Calculated properties

2D heterostructure MoSeTe/HfS2; r2SCAN+rVV10 (remark: unreliable, as it has next to no gap); interlayer adhesion energy: 15.9 meV Å⁻²; interlayer separation: 3.62 Å; interfacial dipole: -0.194 eV
ZnPS3 on GeSe; r2SCAN+rVV10; interlayer adhesion energy: 16.5 meV Å⁻²; interlayer separation: 3.41 Å; interfacial dipole: -0.0787 eV
TiNBr on WSeS; r2SCAN+rVV10; interlayer adhesion energy: 13.6 meV Å⁻²; interlayer separation: 3.45 Å; interfacial dipole: -0.0437 eV
2D heterostructure MoSe2/WS2; r2SCAN+rVV10; interlayer adhesion energy: 17.53 meV Å⁻²; interlayer separation: 3.492 Å; interfacial dipole: -0.011 eV
2D heterostructure Mo0.25W0.75Te2/WTeSe; r2SCAN+rVV10; interlayer adhesion energy: 17.49 meV Å⁻²; interlayer separation: 3.693 Å; interfacial dipole: -0.069 eV
GaSe on GeH; r2SCAN+rVV10; interlayer adhesion energy: 8.19 meV Å⁻²; interlayer separation: 2.769 Å; interfacial dipole: -0.018 eV
MoSi2N4 on PtTe2; r2SCAN+rVV10; interlayer adhesion energy: 16.63 meV Å⁻²; interlayer separation: 3.535 Å; interfacial dipole: -0.197 eV
2D heterostructure Bi2Te3/In2Se3-oct; r2SCAN+rVV10; interlayer adhesion energy: 13.52 meV Å⁻²; interlayer separation: 3.514 Å; interfacial dipole: -0.166 eV
2D heterostructure CaFI/In2Se3-tet; r2SCAN+rVV10; interlayer adhesion energy: 10.2 meV Å⁻²; interlayer separation: 3.71 Å; interfacial dipole: -0.0485 eV
2D heterostructure BiITe/PtTeS; r2SCAN+rVV10; interlayer adhesion energy: 14.0 meV Å⁻²; interlayer separation: 3.36 Å; interfacial dipole: -0.341 eV
2D heterostructure BiOI/InSe; r2SCAN+rVV10; interlayer adhesion energy: 11.3 meV Å⁻²; interlayer separation: 3.64 Å; interfacial dipole: -0.110 eV
InOBr on HfSSe; r2SCAN+rVV10; interlayer adhesion energy: 11.1 meV Å⁻²; interlayer separation: 3.45 Å; interfacial dipole: -0.0422 eV
2D heterostructure BiTeBr/SnSe2; r2SCAN+rVV10; interlayer adhesion energy: 10.6 meV Å⁻²; interlayer separation: 3.48 Å; interfacial dipole: -0.00829 eV
MoSTe on WTeS; r2SCAN+rVV10; interlayer adhesion energy: 18.3 meV Å⁻²; interlayer separation: 3.62 Å; interfacial dipole: -0.150 eV
ZrSe2 on MoTe2; r2SCAN+rVV10; interlayer adhesion energy: 15.95 meV Å⁻²; interlayer separation: 3.609 Å; interfacial dipole: 0.202 eV
2D heterostructure MgAl2S4/Mo0.5W0.5S2; r2SCAN+rVV10; interlayer adhesion energy: 14.87 meV Å⁻²; interlayer separation: 3.383 Å; interfacial dipole: -0.107 eV
2D heterostructure WSe2/MoSe2; r2SCAN+rVV10; interlayer adhesion energy: 17.4 meV Å⁻²; interlayer separation: 3.55 Å; interfacial dipole: -0.0454 eV
2D heterostructure MgBr2/In2Se3-down; r2SCAN+rVV10; interlayer adhesion energy: 9.90 meV Å⁻²; interlayer separation: 3.61 Å; interfacial dipole: -0.0435 eV
MoTeS on ZrSSe; r2SCAN+rVV10; interlayer adhesion energy: 15.7 meV Å⁻²; interlayer separation: 3.35 Å; interfacial dipole: -0.00649 eV
2D heterostructure Mo0.75W0.25Se2/PtTeSe; r2SCAN+rVV10; interlayer adhesion energy: 16.1 meV Å⁻²; interlayer separation: 3.44 Å; interfacial dipole: -0.0907 eV
2D heterostructure MoSe2/Bi2Te3; r2SCAN+rVV10; interlayer adhesion energy: 15.19 meV Å⁻²; interlayer separation: 3.57 Å
PbI2 on phosphorene; r2SCAN+rVV10; interlayer adhesion energy: 12.25 meV Å⁻²; interlayer separation: 3.634 Å; interfacial dipole: -0.085 eV
2D heterostructure PtS2/Mo0.75W0.25Te2; r2SCAN+rVV10; interlayer adhesion energy: 15.9 meV Å⁻²; interlayer separation: 3.60 Å; interfacial dipole: 0.155 eV
2D heterostructure HfSSe/PdS2; r2SCAN+rVV10; interlayer adhesion energy: 14.8 meV Å⁻²; interlayer separation: 3.24 Å; interfacial dipole: 0.0664 eV
2D heterostructure SnS/MoSe2; r2SCAN+rVV10; interlayer adhesion energy: 19.6 meV Å⁻²; interlayer separation: 3.37 Å; interfacial dipole: -0.0765 eV